Simulation summary

r2SCAN with HSE06 band edges run on Mg2CdO3 (P-3m1), O vacancy, site 2d at 1/3 2/3 0.81, in the growth that favours it most (remark: further charges may be stable) finished: E_form (E_F at midgap) = 0.96 eV
r2SCAN+rVV10 with HSE06 band edges run on CdS (P63mc), Dy on Cd's site, site 2a at 0 0 0, in the growth that favours it most finished: E_form (E_F at midgap) = 0.31 eV
r2SCAN with HSE06 band edges run on AcScF6 (R-3, no. 148), v_F, under the most favorable growth conditions for the defect finished: E_form (E_F at midgap) = -1.72 eV
r2SCAN with HSE06 band edges run on CaZnOS (P63mc, no. 186), v_S, under the most favorable growth conditions for the defect finished: E_form (E_F at midgap) = 1.64 eV
r2SCAN+rVV10 with HSE06 band edges run on Ag2Al2Te3Se (C2, no. 5), F_Se, under the most favorable growth conditions for the defect finished: E_form (E_F at midgap) = 2.16 eV
r2SCAN with HSE06 band edges run on MoO3 (P63/m, no. 176), v_O, Wyckoff site 6h, x = 0.01, y = 0.28, z = 0.25, in equilibrium with the competing phases the compound would decompose into (remark: further charges may be stable) finished: E_form (E_F at midgap) = 1.51 eV
r2SCAN+rVV10 with HSE06 band edges run on Ca6Sb2AsP (P21/c), Li on Ca's site, site 4e at 0.37 0.05 0.25, in the growth that favours it most (remark: further charges may be stable) finished: E_form (E_F at midgap) = 1.06 eV
r2SCAN with HSE06 band edges run on Cu2MgSiSeS3 (Cm), Al on Mg's site, in the growth that favours it most finished: E_form (E_F at midgap) = 1.28 eV
r2SCAN with HSE06 band edges run on Pb2ZrTiO6 (R3m, no. 160), Mo_Ti, under the most favorable growth conditions for the defect finished: E_form (E_F at midgap) = -0.17 eV
r2SCAN with HSE06 band edges run on InGa3N4 (Cm), N vacancy, site 2a at 0.43 0 0.74, in equilibrium with the phases into which the crystal would decompose (remark: further charges may be stable) finished: E_form (E_F at midgap) = 0.68 eV
r2SCAN with HSE06 band edges run on K4SnO4 (P-1, no. 2), v_O, 2i site at (0.03, 0.8, 0.88), under the growth conditions most favorable for the defect (remark: further charges may be stable) finished: E_form (E_F at midgap) = 0.02 eV
r2SCAN with HSE06 band edges run on parawollastonite (CaSiO3) (P21/c), interstitial O, in the growth that favours it most finished: E_form (E_F at midgap) = 2.12 eV
r2SCAN+rVV10 with HSE06 band edges run on AgInGeTe4 (I-4, no. 82), F_Te, under the most favorable growth conditions for the defect finished: E_form (E_F at midgap) = 1.35 eV
r2SCAN with HSE06 band edges run on LaY3O6 (C2, no. 5), Y_La, Wyckoff position 2a at (0, 0, 0), chemical potentials most favourable to the defect (remark: further charges may be stable; Its formation energy is below zero at every Fermi level, so either the crystal takes up this defect in bulk, or a competing phase that would limit it isn't listed) finished: E_form (E_F at midgap) = -0.14 eV
r2SCAN with HSE06 band edges run on AgCuHgSiS4 (I-4, no. 82), N_S, under the most favorable growth conditions for the defect (remark: further charges may be stable) finished: E_form (E_F at midgap) = 2.82 eV
r2SCAN with HSE06 band edges run on K2NiF4-type Sr2TiO4, La_Sr, under the most favorable growth conditions for the defect (remark: Its formation energy is below zero at every Fermi level, so either the crystal takes up this defect in bulk, or a competing phase that would limit it isn't listed) finished: E_form (E_F at midgap) = -2.27 eV
r2SCAN+rVV10 with HSE06 band edges run on Tl3BSe3 (P21/m, no. 11), H_i, under the most favorable growth conditions for the defect finished: E_form (E_F at midgap) = 0.83 eV
r2SCAN with HSE06 band edges run on CaP (P-62m, no. 189), O_P, 4h site at (1/3, 2/3, 0.2), under growth conditions most favorable to the defect finished: E_form (E_F at midgap) = 1.77 eV
r2SCAN+rVV10 with HSE06 band edges run on Ca5Sn2As6 (Pbam, no. 55), Ca_Sn, under the most favorable growth conditions for the defect (remark: further charges may be stable) finished: E_form (E_F at midgap) = 1.34 eV
r2SCAN with HSE06 band edges run on ScAl3N4 (Cm, no. 8), v_N, Wyckoff position 2a at (0.3, 0, 0.29), chemical potentials most favourable to the defect (remark: further charges may be stable) finished: E_form (E_F at midgap) = 1.46 eV
r2SCAN+rVV10 with HSE06 band edges run on In2AsP (P-4m2, no. 115), As_P, under the most favorable growth conditions for the defect finished: E_form (E_F at midgap) = -0.04 eV
r2SCAN+rVV10 with HSE06 band edges run on Mg3TeSe2 (Cc, no. 9), F_Se, Wyckoff position 4a at (0.39, 0.25, 0.63), chemical potentials most favourable to the defect finished: E_form (E_F at midgap) = 1.16 eV
r2SCAN with HSE06 band edges run on Ag6W3O8(TeO3)4 (C2/c, no. 15), N_O, Wyckoff site 8f, x = 0.23, y = 0.41, z = 0.45, chemical potentials fixed by the decomposition phases finished: E_form (E_F at midgap) = 3.48 eV
r2SCAN+rVV10 with HSE06 band edges run on RbDyS₂ (R3̄m), Fe on the Dy site, at the allowed chemical potentials that minimize its formation energy finished: E_form (E_F at midgap) = 1.61 eV